Compound, Theory, Work of separation [J/m²], Shortest distance across [Å], Interface dipole [eV]
Pm-3m KTaO3(110) on I-42d CuInSe2(110), r2SCAN+rVV10, 0.909, 2.20, -0.622